First-principles data

At the r2SCAN level, tetragonal Pd$_{10}$Co$_{5}$B in I4 shows a density of 10.48 g/cm³, an energy above competing phases of 60 meV/atom, a cohesive energy of 4.46 eV/atom and a states at Fermi level of 0.50 per eV per atom.

According to r2SCAN+rVV10, Ag2SiS3 in Cmc21 has a density of 4.51 g/cm³, an energy above competing phases of 16 meV/atom and a cohesive energy of 3.85 eV/atom. As measured, Ag2SiS3 (monoclinic, P21/c) has a density of 4.3988 g/cm³ (calculated from X-ray cell).

According to r2SCAN+rVV10, tetragonal CdScCeH$_{7}$ in P4/nmm has a density of 4.70 g/cm³, an energy above competing phases of 197 meV/atom, a cohesive energy of 2.94 eV/atom and a states at Fermi level of 0.11 per eV per atom.

According to r2SCAN+rVV10, rhombohedral PtRh$_{3}$Y$_{3}$LaSbTe$_{3}$ in R3m has a density of 8.28 g/cm³, an energy above competing phases of 57 meV/atom and a cohesive energy of 5.50 eV/atom.

According to r2SCAN+rVV10, amorphous Si–Zn–P–O (27.4 at.% Si, 4.1 at.% Zn, 2.7 at.% P and 65.8 at.% O) (remark: a learned potential made the glass) has a density of 2.424 g/cm³, a Young's modulus of 53.8 GPa, a mean coordination of the cations of 3.94, a mean bond length of 1.646 Å and a formation energy of -2.78 eV/atom.

At the r2SCAN level, monoclinic Au$_{5}$Ir$_{2}$La$_{4}$ in P2/m shows a density of 11.9 g/cm³.

According to r2SCAN+rVV10, triclinic Sn$_{2}$SiO$_{4}$ in P-1 has a density of 5.02 g/cm³, an energy above competing phases of 36 meV/atom and a cohesive energy of 5.42 eV/atom.

According to r2SCAN+rVV10, amorphous In68Sn14Ga12Zn6 oxide (remark: a learned potential made the glass) has a density of 6.604 g/cm³, a Young's modulus of 110.801 GPa, a mean coordination of the cations of 5.506, a mean bond length of 2.112 Å and a formation energy of -1.794 eV/atom.

At the r2SCAN level, K2Ga(CO3)(PO4) in P21/m shows a density of 2.89 g/cm³, an energy above competing phases of 30 meV/atom and a cohesive energy of 5.07 eV/atom.

At the r2SCAN level, orthorhombic manganese disilicide (MnSi$_{2}$) in Fddd shows a density of 5.29 g/cm³, an energy above competing phases of 125 meV/atom, a cohesive energy of 4.30 eV/atom and a states at Fermi level of 0.14 per eV per atom. Experimentally, MnSi2 (tetragonal) has a density of 5.24 g/cm³.

According to r2SCAN+rVV10, orthorhombic CuCa in Pnma (without spin polarization) has a density of 3.71 g/cm³, a cohesive energy of 3.26 eV/atom and a states at Fermi level of 0.48 per eV per atom. In the lab, CuCa (α, Pnma) shows a density of 3.52 g/cm³ (X-ray diffraction).

At the r2SCAN level, monoclinic GeMo$_{2}$N$_{4}$ in Cm shows a density of 7.04 g/cm³, an energy above competing phases of 37 meV/atom and a cohesive energy of 5.29 eV/atom.